- alpha-NiS (P63/mmc): BLYP unit cell volume 58.56 Å³, number of formula units Z 2